When tetragonal CsLiNaS₄Ta [I-4] is calculated with SCAN0, the conventional cell volume (16 atoms) is 438.1 Å³.

When tetragonal HfSSi [P4/nmm] is calculated with AM05, the volume of the conventional unit cell is 96.44 Å³, the number of formula units Z is 2 and the volume per atom is 16.07 Å³.

We ran PBEsol on hexagonal Hf₂P₂Pd [P6₃/mmc] and found that its unit-cell volume (Z = 2) is 165.7 Å³ and its volume per atom is 16.57 Å³.

We ran r²SCAN on tetragonal AgAlCd₂S₄ [I-42m] and found that its cell volume is 372.2 Å³, its number of formula units Z is 2 and its volume per atom is 23.26 Å³.